Simulation summary

r²SCAN predicts that MgAl$_{2}$Se$_{2}$S$_{2}$ in P2, No. 3 has a cell volume of 164.8 Å³ and a number of atoms in the cell of 7.
r2SCAN+rVV10 predicts that Rb$_{3}$AuPo in P6$_{3}$/m, No. 176 has a unit-cell volume (10 atoms) of 430.7 Å³.
PET-OMAD-S (machine-learned potential) gives Al$_{2}$BAs$_{3}$ in P3m1, No. 156 a cell volume V of 237.4 Å³ and a number of formula units Z of 2.
r²SCAN predicts that SrTiInSi$_{2}$ in Pmn2$_{1}$, No. 31 has a volume of the unit cell (10 atoms) of 241.9 Å³ and a volume per atom of 24.19 Å³.
r2SCAN+U gives Mg$_{30}$NiFeO$_{32}$ in P4/mmm, No. 123 a unit-cell volume (64 atoms) of 596.5 Å³.
r²SCAN predicts that Na$_{3}$CdTcO$_{6}$ in C2, No. 5 has a volume of the unit cell of 288.4 Å³ and a number of formula units Z of 2.
GGA-PBEsol gives Cs2Sn2PSb in P3m1 a cell volume of 217.8 Å³ and a number of formula units Z of 1.
r²SCAN gives Y$_{2}$TeSe$_{3}$ in P$\bar{4}$m2, No. 115 a unit cell volume of 147.5 Å³ and a number of formula units Z of 1.
PET-OMat-S (machine-learned potential) gives Cu$_{4}$BeZnGe$_{2}$Se$_{6}$Te$_{2}$ in Pm, No. 6 a unit-cell volume (16 atoms) of 367.9 Å³ and a volume per atom of 22.99 Å³.
r2SCAN+rVV10 predicts that Sr$_{2}$CaAu in P4mm, No. 99 has a unit cell volume of 146.5 Å³ and a number of formula units Z of 1.
GGA-PBEsol gives Ti$_{2}$Co$_{4}$AlIr in P4/mmm, No. 123 a unit cell volume (8 atoms) of 96.04 Å³ and a volume per atom of 12.01 Å³.
SevenNet-0 (machine-learned potential) predicts that AlGa2Li3SO5 in P1 has a conventional cell volume (Z = 1) of 121.7 Å³ and a volume per atom of 10.15 Å³.
r2SCAN+U gives FeSn2F6 in P21/c a unit cell volume of 341.3 Å³ and a number of formula units Z of 2.
HSE predicts that YGaSe$_{2}$ in R$\bar{3}$m, No. 166 has a cell volume V (hexagonal axes, Z = 3) of 319.6 Å³ and a volume per atom of 26.63 Å³.
PET-OMat-S (machine-learned potential) predicts that OsGaAl in I4mm, No. 107 has a unit cell volume (Z = 2) of 85.32 Å³.
r²SCAN gives rubidium dititanate (Rb$_{2}$Ti$_{2}$O$_{5}$) in Cmce, No. 64 a unit cell volume (36 atoms) of 775.1 Å³.
HSE gives LiRh2NiC in P4/mmm a cell volume V (5 atoms) of 58.66 Å³.
GGA-PBEsol predicts that Nb$_{3}$Ir in Pm$\bar{3}$n, No. 223 has a cell volume V (Z = 2) of 133.4 Å³.
DFT-LDA predicts that Pb$_{4}$SnS$_{3}$Se$_{2}$ in Imm2, No. 44 has a unit-cell volume (20 atoms) of 515.1 Å³ and a volume per atom of 25.75 Å³.
MS2 predicts that GaBAs2 in P-4m2 has a volume of the conventional unit cell (Z = 1) of 71.79 Å³.
PET-OMat-S+D3(BJ) (machine-learned potential) predicts that wurtzite GaN in P63mc has a unit-cell volume of 46.06 Å³ and a number of atoms in the cell of 4.
r2SCAN+U predicts that manganese tetrafluoride (MnF$_{4}$) in I4/mmm, No. 139 has a unit cell volume (10 atoms) of 115.2 Å³.
SOGGA11 gives tantalum phosphide (TaP) in Fm$\bar{3}$m, No. 225 a unit-cell volume (Z = 4) of 133.7 Å³.
MS-PBEl gives Be$_{3}$PbS$_{4}$ in P$\bar{4}$3m, No. 215 a unit cell volume of 154.0 Å³, a number of formula units Z of 1 and a volume per atom of 19.25 Å³.
r²SCAN gives Ba$_{5}$CdTa$_{36}$O$_{96}$ in C2, No. 5 a unit cell volume (Z = 2) of 3599 Å³.
TPSS predicts that CaGe2Y in Amm2 has a volume of the conventional unit cell of 186.4 Å³ and a number of formula units Z of 2.
r2SCAN+rVV10 predicts that post-perovskite calcium iridate has a cell volume of 223.6 Å³ and a number of atoms in the cell of 20.
PET-OMat-S (machine-learned potential) predicts that Ta$_{2}$Co in I4/mcm, No. 140 has a unit cell volume of 186.5 Å³ and a number of atoms in the cell of 12.
GGA-PBEsol gives MgSc$_{4}$InC$_{2}$ in P$\bar{6}$m2, No. 187 a conventional cell volume (8 atoms) of 148.5 Å³.
SevenNet-l3i5 (machine-learned potential) gives Al$_{4}$TiC$_{4}$ in P$\bar{3}$m1, No. 164 a unit cell volume of 203.3 Å³ and a number of formula units Z of 2.
Stillinger-Weber (force field) predicts that ordered Cd$_{0.75}$Zn$_{0.25}$Te in Amm2, No. 38 has a cell volume (16 atoms) of 520.0 Å³.
GGA-PBEsol predicts that Sc3InAl2N6 in Amm2 has a unit cell volume (Z = 2) of 253.4 Å³.